First-principles data

When CdP₂ (space group Pna2₁) is calculated with perturbation theory (r2SCAN), the AMSET input high-frequency relative permittivity is 8.7.

When the (010) Tl₂Se₃ surface (space group C2/c) (6.3 Å film) is calculated with DFT-PBEsol, the surface energy is 0.19 J/m2.

When La₂Pd₂GeP (space group P6̄m2) is calculated with DFT-r2SCAN, the magnitude of the Ge quadrupole coupling constant is 14.7 MHz, the frequency of the uppermost Ge NQR line is 2.44 MHz, the principal EFG component V_zz at the P site is -4.48 ×10²¹ V/m² and the P-site field-gradient asymmetry parameter is 0.00.

We ran the study of a defect (r2SCAN, along one configuration coordinate) on the point defect Ni_Cu in CsCuSnS₃ (space group P4/mcc) and found that its room-temperature spectral width of the acceptor emission is 0.32 eV and its total Huang-Rhys (HR) factor of the defect centre is 13.6.